With GGA-PBEsol, we obtain for CaAgBi2 in P4/nmm a unit cell volume (8 atoms) of 208.9 Å³.
Calculations on YPtMg in P-62m with PET-OMat-S (machine-learned potential) yield a unit cell volume (9 atoms) of 193.0 Å³.
With PET-OMAD-S (machine-learned potential), we obtain for NaLiTaNbO6 in C2 a volume of the unit cell (20 atoms) of 258.8 Å³ and a volume per atom of 12.94 Å³.
Calculations on GeSi7 in Pm with Tersoff (force field) yield a unit-cell volume of 162.7 Å³ and a number of formula units Z of 1.
With GGA-PBEsol, we obtain for YAlO3 in R32 a volume of the conventional unit cell (hexagonal axes) of 339.4 Å³ and a number of atoms in the cell of 30.
Calculations on ScCo2BSi in Fmm2 with BLYP yield a volume of the unit cell (20 atoms) of 245.1 Å³ and a volume per atom of 12.25 Å³.
Calculations on Gd2Mg3Ru in P4/mmm with r²SCAN yield a cell volume V (Z = 1) of 144.0 Å³.
With HSE, we obtain for KTaO3 in R-3 a unit cell volume (hexagonal axes) of 460.2 Å³ and a number of formula units Z of 6.